Mn4Se5 (C2/m, #12) was studied in DFT-r2SCAN, where its volume of the unit cell (Z = 2) equals 380.0 Å³.

Within PET-OMAD-S (machine-learned potential), IrRu3 (Pm-3m, #221) is found to have a volume of the unit cell (Z = 1) of 54.08 Å³.

BiRu2O6 (P-31m, #162) was studied in SevenNet-0 (machine-learned potential), where its volume of the unit cell (Z = 1) equals 116.0 Å³.

Within mBEEF, Sr2CuAuO4 (P4/mmm) (remark: doubtful: the cell isn't fully relaxed) is found to have a volume of the unit cell (8 atoms) of 123.5 Å³ and a volume per atom of 15.44 Å³.

Within HSEsol, Cd2MgTeO6 (R3, #146) is found to have a volume of the unit cell (hexagonal axes) of 340.8 Å³ and a number of formula units Z of 3.

PbSnGe2 (P3m1, #156) was studied in PET-OMat-S (machine-learned potential), where its volume of the unit cell (12 atoms) equals 381.0 Å³.

InAu4 (P21/m, #11) was studied in DFT-r2SCAN, where its volume of the unit cell (Z = 2) equals 181.8 Å³.

Within r2SCAN+rVV10, InSbTe3 (R3m, #160) is found to have a volume of the unit cell (hexagonal axes, 15 atoms) of 484.2 Å³ and a volume per atom of 32.28 Å³.

NaTl2SbO4 (I-4, #82) was studied in GAM, where its volume of the unit cell (Z = 2) equals 340.3 Å³.

Within DFT-r2SCAN, Zn6Cu2Pt (P-3m1, #164) is found to have a volume of the unit cell of 120.6 Å³ and a number of atoms in the cell of 9.

ZnCd4Se5 (R3m, #160) was studied in DFT-r2SCAN, where its volume of the unit cell (hexagonal axes) equals 827.6 Å³, its number of formula units Z equals 3 and its volume per atom equals 27.59 Å³.

Within OFR2, HgSiSe (P3m1, #156) is found to have a volume of the unit cell (Z = 1) of 66.55 Å³.